Calculated properties

HSE gives BaNiPF (P4/nmm) a unit cell volume of 151.6 Å³, a number of formula units Z of 2 and a volume per atom of 18.95 Å³.
GAM predicts that Sr2AlNbO6 (strontium aluminum niobate) (Fm-3m) has a unit cell volume of 488.3 Å³ and a number of formula units Z of 4.
LDA gives zinc-blende ZnS (F-43m) a unit cell volume (8 atoms) of 149.6 Å³.
MACE-MPA-0 (machine-learned potential) gives AlAu6Ni (P4/mmm) a unit cell volume (Z = 1) of 133.8 Å³.